{"compound": "Sc7Hf", "space_group": "Fm-3m", "method": "r²SCAN", "permittivity at 633 nm (ε1)": -4.8, "permittivity at 633 nm (ε2)": 13}